First-principles data

1. Ti3AlN(111)/YAlO3(110) Schottky contact, lattice match 2: r²SCAN+rVV10 with HSE06 band edges (remark: this method failed a lab check: a barrier's change between two metals on one substrate) n-type Schottky barrier 2.86 eV, p-type Schottky barrier 4.49 eV
2. BeCdO2 [I-42d, No. 122]: r2SCAN average atomic basin volume of cadmium from Bader analysis 14.5 Å³, average atomic basin volume of beryllium from Bader analysis 1.4 Å³, average atomic basin volume of oxygen from Bader analysis 12.8 Å³
3. CoSbO2Br [P2_1/m, No. 11]: HSE06 theoretical band gap E_g 3.33 eV
4. TiZrCuO5 [P2_12_12_1, No. 19]: r2SCAN specific isochoric heat capacity c_v at T = 298 K 0.533 J/g·K
5. NiW3 [Pm-3n, No. 223]: PET-OMat-S (machine-learned potential) bulk modulus 277 GPa
6. LaKP2S6 [P2_1/c, No. 14]: r2SCAN r.m.s. amplitude of vibration of phosphorus parallel to the a axis at 298 K 0.107 Å, u_rms(P) along b at 298 K 0.105 Å, 298 K rms displacement ⟨u_c²⟩^(1/2) of phosphorus atoms 0.099 Å, r.m.s. amplitude of vibration of sulfur parallel to the a axis at 298 K 0.125 Å, u_rms(S) along b at 298 K 0.127 Å, 298 K rms displacement ⟨u_c²⟩^(1/2) of sulfur atoms 0.117 Å
7. Ta2LaSrO3N3 [P1, No. 1]: r2SCAN high-frequency dielectric constant 7.17, lattice contribution to the permittivity ε_latt 96.0, refractive index 2.68, Δn 0.343, normal-incidence reflectance below the band gap 0.208, optical polarizability 21.3 Å³ per formula unit
8. Ga3ZnCa3 [C2/m, No. 12]: r2SCAN C_abs/V of a small sphere in water (400–700 nm) 22 μm²/μm³, C_abs/V of a small sphere in water (700–1350 nm) 6.3 μm²/μm³
9. Al3VSc2 [R-3m, No. 166]: r2SCAN mean Bader charge on scandium atoms 1.42 e, mean Bader charge on vanadium atoms -0.20 e, mean Bader charge on aluminum atoms -0.88 e
10. MnHgKCl5 [C2/c, No. 15]: r²SCAN+U+rVV10 shifted to the HSE06 gap long-wavelength limit of the optical refractive index n_∞ 1.80, high-frequency dielectric constant 3.25, refractive index n (λ = 589 nm) 1.86, zero-frequency electronic birefringence Δn(0) 0.070, birefringence at a wavelength of 589 nm 0.080, Abbe number (ν_d) 20
11. SnAlCuSe4 [I-4, No. 82]: r²SCAN+rVV10 pressure coefficient of the highest-frequency mode 8.1 cm-1/GPa, Grüneisen parameter γ_i of the highest-wavenumber mode 0.96, minimum mode Grüneisen parameter γ_min (ω ≥ 50 cm-1) 0.0, bulk modulus 42 GPa
12. Ti2C [P-3m1, No. 164]: PBEsol density of states within about 0.4 eV of the Fermi energy 0.851 states/eV per atom
13. AlCd3ScO6 [R3m, No. 160], at a pressure of 16 GPa: MACE-MPA-0 (machine-learned potential) (remark: without LO-TO splitting) highest optical phonon frequency at Γ 710 cm-1
14. Mo3Ga(100)/CoSi(100): r²SCAN+rVV10 interfacial work of separation 3.70 J/m^2, closest atomic contact across the interface 2.29 Å, work function of Mo3Ga minus that of CoSi -0.44 eV
15. AgZnGaSe3 [C2221], temperature: 900, bands: hse06, carriers: electrons, doping: 19: phonons at Γ and the response to a field (r²SCAN) static dielectric constant ε_s (AMSET input) 10.3, effective polar-optical-phonon (POP) energy 28 meV
16. MgSrBaAsP [Cmc2_1, No. 36]: r²SCAN+rVV10 shifted to the HSE06 gap theoretical absorption edge offset above E_g 0.24 eV, direct absorption onset at α = 10 μm⁻¹ 2.53 eV, absorption coefficient at 589 nm from direct transitions 2.3 per μm, ideal PCE at 0.5 μm absorber thickness (direct transitions only) 21.7 %